Task: estimate the PBEsol+DMFT result for PdGe (palladium monogermanide) (P2₁3).
Answer: Sommerfeld parameter γ 0.902 mJ/(mol K²)

Task: estimate the PBEsol+DMFT result for CoPt₃ (R-3m).
Answer: Sommerfeld parameter γ 65.64 mJ/(mol K²)

Task: estimate the DFT-r2SCAN result for YPd2Cu (I4/mmm).
Answer: E_hull 84 meV/atom, crystal binding energy relative to isolated atoms 4.67 eV per atom, D(E_F) 0.28 per eV per atom, Sommerfeld parameter γ from the bare DOS at E_F 2.60 mJ/(mol K²) and density ρ 8.98 g/cc

Task: estimate the PET-MAD, harmonic, on a structure that the potential relaxed and DFT didn't result for IrO(AsO₄) (P2₁2₁2₁).
Answer: upper-to-lower edge frequency ratio of the lowest phonon band gap (machine-learning potential, 1 if no gap) 1.03, ZPE (MLIP) 74.0 meV/atom and harmonic lattice entropy at 298 K from ML force field phonons 130.9 J/(mol K)

Task: estimate the PBEsol+DMFT result for SrRuO₄F (C2/m) (on the lattice of CaRuO4F).
Answer: Sommerfeld parameter γ 35.028 mJ/(mol K²)

Task: estimate the DFT-r2SCAN result for AuZn (I4₁/amd).
Answer: E_hull 12 meV/atom, crystal binding energy relative to isolated atoms 2.67 eV per atom, D(E_F) 0.18 per eV per atom, Sommerfeld parameter γ from the bare DOS at E_F 0.82 mJ/(mol K²), density ρ 13.92 g/cc and E_form (SOC) -0.234 eV per atom
Experimentally, AuZn (Pm-3m) has a formation enthalpy of -46.1 kJ/mol (298 K).

Q: What does DFT-r2SCAN give for Hf₆NS (R-3)?
A: The E_hull is 79 meV/atom, the crystal binding energy relative to isolated atoms is 6.63 eV per atom, the D(E_F) is 0.37 per eV per atom, the Sommerfeld parameter γ from the bare DOS at E_F is 6.96 mJ/(mol K²), the density ρ is 12.18 g/cc and the E_form (SOC) is -0.890 eV per atom.

Q: What does DFT-r2SCAN give for SrIr₂As₂ (I4/mmm)?
A: The lowest zone-center optical phonon frequency (negative if imaginary) is 86.64 1/cm, the directionally averaged linear coefficient of thermal expansion (CTE) at 300 K is 10.95 ppm/K, the Grüneisen parameter at 300 K is 1.545, the heat capacity at 300 K under constant pressure is 122.40 J/(mol K) and the S(298.15 K) is 203.25 J/(mol K).

Q: What does DFT-r2SCAN give for Sr₂MnIr₃Ge₄ (P-4m2)?
A: The E_hull is 95 meV/atom, the crystal binding energy relative to isolated atoms is 4.95 eV per atom, the D(E_F) is 0.56 per eV per atom, the Sommerfeld parameter γ from the bare DOS at E_F is 13.1 mJ/(mol K²), the density ρ is 9.54 g/cc and the E_form (SOC) is -0.569 eV per atom.

Q: What does DFT-r2SCAN give for Ta₂RhPt (Cmmm)?
A: The E_hull is 21 meV/atom, the crystal binding energy relative to isolated atoms is 7.36 eV per atom, the D(E_F) is 0.64 per eV per atom, the Sommerfeld parameter γ from the bare DOS at E_F is 6.00 mJ/(mol K²), the density ρ is 17.28 g/cc and the E_form (SOC) is -0.608 eV per atom.

Q: What does PBEsol+DMFT give for the (110) surface of RhNiZn₂ (Fm-3m) (4.1 Å film)?
A: The Sommerfeld parameter γ is 14.052 mJ/(mol K²).

Q: What does DFT-r2SCAN give for Ti₅MoPt₂ (I4/mmm)?
A: The E_hull is 98 meV/atom, the crystal binding energy relative to isolated atoms is 5.65 eV per atom, the D(E_F) is 0.60 per eV per atom, the Sommerfeld parameter γ from the bare DOS at E_F is 11.28 mJ/(mol K²), the density ρ is 9.48 g/cc and the E_form (SOC) is -0.594 eV per atom.

Q: What does PBEsol+DMFT give for Fe3InSn2 (P6/mmm) (remark: not the ground state)?
A: The Sommerfeld parameter γ is 196.08 mJ/(mol K²).

Task: estimate the DFT-r2SCAN result for τ-boride V₂Co₂₁B₆.
Answer: E_hull 40 meV/atom, crystal binding energy relative to isolated atoms 5.19 eV per atom, D(E_F) 0.71 per eV per atom, Sommerfeld parameter γ from the bare DOS at E_F 48.4 mJ/(mol K²) and density ρ 8.37 g/cc

Q: What does DFT-r2SCAN give for ScAl₂CON (R-3m)?
A: The Cv (T = 50 K) is 5.4 J/(mol K), the Cv (T = 100 K) is 25.2 J/(mol K), the Cv (T = 200 K) is 70.8 J/(mol K), the Cv (T = 298 K) is 100.8 J/(mol K), the Cv (T = 600 K) is 133.8 J/(mol K) and the Cv (T = 1000 K) is 143.4 J/(mol K).

Q: What does r2SCAN+rVV10 give for Sr₈AsN₄ (C2/m)?
A: The E_hull is 52 meV/atom, the crystal binding energy relative to isolated atoms is 3.74 eV per atom, the D(E_F) is 0.13 per eV per atom, the Sommerfeld parameter γ from the bare DOS at E_F is 4.0 mJ/(mol K²) and the density ρ is 3.73 g/cc.